DFT results

With r2SCAN meta-GGA, we obtain for ilmenite NiTiO3 (R-3) (remark: not the ground state) a unit cell volume (hexagonal axes) of 300.1 Å³ and a number of formula units Z of 6.
With PET-MAD-S 1.6 (machine-learned potential), we obtain for Li (Im-3m) a cell volume V of 42.73 Å³ and a number of atoms in the cell of 2.